DFT results

1. cubic Tl2PdPtF6 [Fm-3m]: PBE volume of the conventional unit cell (Z = 4) 681.2 Å³, volume per atom 17.03 Å³
2. beta-K2SO4-type Cs2ZnCl4: r2SCAN unit-cell volume 941.1 Å³, number of formula units Z 4
3. Sb3AsTe6 [P21/m]: r2SCAN+rVV10 cell volume 672.2 Å³, number of formula units Z 2
4. Ba2BeP2 [Ibam]: r2SCAN unit-cell volume (20 atoms) 537.4 Å³
5. anatase-type ZrO2: HSE06 unit cell volume 170.8 Å³, number of formula units Z 4
6. AgCuAl [Imm2]: MACE-MPA-0 (machine-learned potential) volume of the conventional unit cell (6 atoms) 88.34 Å³
7. monoclinic CdZn4O5 [P21]: r2SCAN unit cell volume 251.4 Å³, number of atoms in the cell 20
8. α-Gd: PBE cell volume V 67.02 Å³, number of atoms in the cell 2